{"formula": "Sr4GeTeI2", "sg": "P2/m", "xc": "PBE0", "computed lowest direct band-gap energy E_dir [eV]": 1.336}